With r2SCAN, we obtain for Cu2FeGeSe4 [#31] a unit-cell volume (16 atoms) of 347.5 Å³.

Calculations on Hf2C [#227] with r2SCAN yield a unit-cell volume (48 atoms) of 789.6 Å³.

Calculations on calcite LuBO3 with r2SCAN+rVV10 yield a unit-cell volume (hexagonal axes) of 334.8 Å³, a number of formula units Z of 6 and a volume per atom of 11.16 Å³.

Calculations on CuAgB2O4 [C2] with MACE-MPA-0+D3(BJ) (machine-learned potential) yield a unit-cell volume (Z = 2) of 189.1 Å³.